Simulation summary

compound	symmetry	case	method	surface semi-local DFT electron affinity (EA) [eV]	surface semilocal IP [eV]
Bi2In4S9	P21/m	(101) surface	r2SCAN+rVV10	3.29	5.37